FeRe3O12 [P63/m] was studied in r²SCAN+U, where its volumetric mass density equals 4.08 g/cm^3 and its energy above the lowest-energy combination of other phases equals 18 meV atom⁻¹. BaGe [Cmcm] was studied in r2SCAN meta-GGA, where its volumetric mass density equals 5.27 g/cm^3, its energy above the lowest-energy combination of other phases equals -30 meV atom⁻¹, its atomization energy per atom equals 3.67 eV atom⁻¹ and its density of states at the Fermi level equals 0.22 per eV per atom. Within r²SCAN+rVV10, Hf4C3Sb [P63/mmc] is found to have a volumetric mass density of 12.30 g/cm^3, an energy above the lowest-energy combination of other phases of 4 meV atom⁻¹, an atomization energy per atom of 7.58 eV atom⁻¹ and a density of states at the Fermi level of 0.22 per eV per atom. Nb2O3F3 [I213] was studied in DFT (PBEsol), where its volumetric mass density equals 3.90 g/cm^3, its energy above the lowest-energy combination of other phases equals 5 meV atom⁻¹ and its density of states at the Fermi level equals 0.40 per eV per atom.